| Compound | Space group | Theory | Remark | Net magnetic moment [μB per formula unit] |
|---|---|---|---|---|
| Fe1 Ni1 Pt2 | P4/mmm | DFT (PBE) | - | 4.67 |
| Si2 V3 W3 | R32 | r2SCAN meta-GGA | - | 0.00 |
| Hg1 Mg2 Se1 Te2 | Cmc2_1 | r2SCAN+rVV10 | - | 0.00 |
| SrCo2O4 | Pmmn | r2SCAN meta-GGA | - | 0.00 |
| Fe1 W3 | Fm-3m | HSE06 hybrid DFT | not the ground state | 2.32 |
| Ga1 In1 O6 Zn3 | R3m | HSE06 hybrid DFT | - | 0.00 |
| Ca12 H4 O20 Si3 | P-42c | DFT (PBEsol) | - | 0.00 |
| Ca1 Hg1 O2 | C2/m | r2SCAN+rVV10 | - | 0.00 |
| Ir3 Mn2 Zr1 | P-3m1 | r2SCAN meta-GGA | - | 0.32 |
| triiron silicide | Fm-3m | r2SCAN meta-GGA | - | 6.55 |
| Mg3 Mn2 Y4 Zn3 | I4/mmm | HISS | another spin order may be lower | 8.05 |
| Cu3 Hf5 In3 Pb2 Pt2 | Cm | r2SCAN+rVV10 | - | 0.00 |
| epsilon-Cu3Sn | Pmmn | r2SCAN meta-GGA | - | 0.00 |
| As4 Fe2 Mo1 Na4 | P-42m | r2SCAN+rVV10 | - | 0.00 |
| MgRh2Si | Fm-3m | r2SCAN meta-GGA | - | 0.00 |
| Mo2 Re1 S8 W1 | P3m1 | DFT-LDA | - | 0.00 |
| Sr3Fe2O5Cl2 | I4/mmm | r2SCAN+U | - | 0.00 |
| Al3 Co2 Mn2 | I4/mmm | r2SCAN meta-GGA | - | 0.00 |
| K1 Pt1 Rb1 | F-43m | r2SCAN meta-GGA | - | 0.00 |
| Bi6 Cd1 Nb3 O18 | P1 | r2SCAN meta-GGA | - | 1.00 |
| La6 Mn4 O7 P4 | Cm | r2SCAN meta-GGA | - | 0.00 |
| C4 Dy1 La1 Ni2 | Amm2 | DFT (PBEsol) | another spin order may be lower | 4.69 |
| B1 Co3 Nb3 | Fd-3m | DFT (PBE) | another spin order may be lower | 1.60 |
| Co1 Ni9 Pt2 | P4/mmm | TM | - | 8.46 |
| Fe1 Ge1 Ni1 | P-62m | mBEEF | other calculations of this phase find no net moment | 2.33 |
| Cu2U3Se7 | P63 | r2SCAN meta-GGA | - | 6.0 |
| LiRhF4 | P21/c | r2SCAN meta-GGA | - | 0.00 |
| Co1 F4 Pd1 | I4_1md | r2SCAN+U | - | 0.00 |
| C2 Fe1 Fr1 O6 | R-3 | r2SCAN+U | - | 0.00 |
| Au1 Fe1 Se2 | Pna2_1 | r2SCAN meta-GGA | - | 0.00 |
| Cu5 F1 O4 | Pma2 | r2SCAN meta-GGA | - | 0.00 |
| B3 Ca3 O14 Si2 Ta1 | P321 | r2SCAN meta-GGA | - | 0.00 |